Computed values

According to r2SCAN, Ag₂MgSiSe₃S in No. 8 has a largest Pockels coefficient of 2.15 pm/V, a largest n3r of 32.8 pm/V and a largest n3r over the permittivity along the field of 3.84 pm/V.

According to r2SCAN, Li₄Be₃(PO₄)₃Br in No. 218 has a largest Pockels coefficient of 0.42 pm/V, a largest n3r of 1.64 pm/V, a largest n3r over the permittivity along the field of 0.32 pm/V and a refractive index of 1.572.

At the r2SCAN level, monoclinic lanthanum dititanate shows a largest Pockels coefficient of 21.5 pm/V, a largest n3r of 262 pm/V and a largest n3r over the permittivity along the field of 4.89 pm/V.

At the r2SCAN level, Ga₃Al₂P₃S₃ in No. 25 shows a largest Pockels coefficient of 1.93 pm/V, a largest n3r of 33.7 pm/V and a largest n3r over the permittivity along the field of 3.51 pm/V.

According to r2SCAN and r2SCAN+rVV10, BaHgS₂ in No. 26 has a largest Pockels coefficient of 5.51 pm/V, a largest n3r of 82.8 pm/V and a largest n3r over the permittivity along the field of 5.38 pm/V.

According to r2SCAN, Fe₂AsP₃ in No. 6 has a largest Pockels coefficient of 1.65 pm/V, a largest n3r of 143 pm/V and a largest n3r over the permittivity along the field of 4.88 pm/V.